Calculated properties

YbNi2P2 in I4/mmm, #139
functional: r2SCAN+rVV10
cell volume (10 atoms): 135.6 Å³
volume per atom: 13.56 Å³

C1b MnNiSb
functional: r2SCAN+rVV10
unit cell volume: 201.7 Å³
number of atoms in the cell: 12
volume per atom: 16.81 Å³

CaTeO3 in P2_1, #4
functional: r2SCAN+rVV10
volume of the unit cell: 496.8 Å³
number of formula units Z: 6

LaMgPd2 in Pmmn, #59
functional: DFT (r2SCAN)
volume of the conventional unit cell (Z = 2): 174.8 Å³